Computed values

Lu2Si2O7 (space group C2/m), Ba substituting for Lu, 1 in 6 | BLYP (remark: doubtful: it includes the strain energy of another functional's geometry) | substitution energy E_sub 3.90 eV
tetragonal CuAg2SbSe4 (space group I-42m, No. 121), Mg substituting for Ag (Mg_Ag), 1-in-8 replacement | DFT (LDA) (remark: doubtful: it includes the strain energy of another functional's geometry) | substitution energy E_sub -2.47 eV
cubic PuH2 (space group Fm-3m, No. 225), W substituting for Pu (W_Pu), 1-in-8 replacement | DFT (r2SCAN) (remark: not the ground state) | substitution energy E_sub 3.42 eV
trigonal IrGe4 (space group P3121, No. 152), Pt substituting for Ge (Pt_Ge) (site 2 of 3), 1-in-24 replacement | r2SCAN+rVV10+SOC | substitution energy E_sub 0.12 eV